First-principles data

formula, symmetry, method, electron mobility in the photodiode [cm² V⁻¹ s⁻¹], hole mobility in the photodiode [cm² V⁻¹ s⁻¹]
Te2O5, #4, AMSET (on r2SCAN's bands), 11.1, 2.2